First-principles data

[DFT-PBEsol] ordered Cs0.5K0.5Au (P4/mmm): energy of mixing from CsAu and KAu in the Pm-3m structure = 21.66 meV/atom